Ta3SiGe5 (C2)
functional: PET-OMat-S (machine-learned potential)
volume of the unit cell (18 atoms): 291.0 Å³

CrB-type NbB (Cmcm)
functional: HSEsol
unit cell volume (8 atoms): 88.88 Å³
volume per atom: 11.11 Å³

C14H12Br2O2 (P-1, No. 2)
functional: r²SCAN+rVV10
unit cell volume (60 atoms): 615.6 Å³

BaWS4 (I41/a, No. 88)
functional: DFT-PBEsol
volume of the conventional unit cell (24 atoms): 659.1 Å³
volume per atom: 27.46 Å³

Pd2CuGa (I4/mmm)
functional: DFT (r2SCAN)
unit cell volume (Z = 2): 109.6 Å³
volume per atom: 13.70 Å³

trisilver arsenate (P-3m1, No. 164)
functional: DFT (r2SCAN)
unit cell volume: 235.2 Å³
number of atoms in the cell: 16

MoSi (Pnma, No. 62)
functional: hybrid DFT (HSE06)
cell volume (Z = 4): 118.1 Å³

tin(IV) oxide (P21, No. 4)
functional: r²SCAN+SOC
unit cell volume (12 atoms): 266.1 Å³
volume per atom: 22.17 Å³

body-centered cubic gold
functional: vdW-DF-cx
unit cell volume: 34.47 Å³
number of atoms in the cell: 2

KBiO2 (C2/c, No. 15)
functional: DFT (r2SCAN)
unit cell volume: 305.9 Å³
number of atoms in the cell: 16

Co2Pd2Fe3 (I4mm, No. 107)
functional: DFT-PBEsol
cell volume (Z = 2): 170.9 Å³

Ta4Ni4OsB2 (Cmmm, No. 65)
functional: DFT-PBE
unit-cell volume (22 atoms): 278.3 Å³
volume per atom: 12.65 Å³

SnSi2O6 (C2, No. 5)
functional: rigid-ion Morse (force field)
unit cell volume (Z = 2): 266.9 Å³

LiBiS2 (P-3m1, No. 164)
functional: r²SCAN+rVV10
unit cell volume (Z = 1): 85.92 Å³

Ag2PbMgF6 (P21/c, No. 14)
functional: DFT (r2SCAN)
conventional cell volume (20 atoms): 289.6 Å³

LiMnNiGe (F-43m, No. 216)
functional: DFT (r2SCAN)
unit cell volume (Z = 4): 196.6 Å³

LaPd2Al (R-3m, No. 166)
functional: DFT-PBEsol
unit-cell volume (hexagonal axes, 12 atoms): 242.7 Å³

Mg2ScGe (P4/mmm, No. 123)
functional: DFT-PBEsol
volume of the unit cell: 76.17 Å³
number of atoms in the cell: 4

RbPuO(AsO4) (C2/c)
functional: DFT (r2SCAN)
unit cell volume (Z = 4): 539.2 Å³

NbNi2Te3 (P21/m, No. 11)
functional: r²SCAN+rVV10
unit cell volume: 273.6 Å³
number of atoms in the cell: 12

cubic boron monoarsenide
functional: r²SCAN+rVV10
conventional cell volume (8 atoms): 108.9 Å³

La3In2Al (P-3m1, No. 164)
functional: MACE-MPA-0 (machine-learned potential)
cell volume V (6 atoms): 178.8 Å³

MgZnO2 (Pm, No. 6)
functional: rigid-ion Morse (force field)
unit-cell volume: 142.6 Å³
number of atoms in the cell: 12

Bi2S2Te (Cm)
functional: rev-vdW-DF2
cell volume V (Z = 2): 286.4 Å³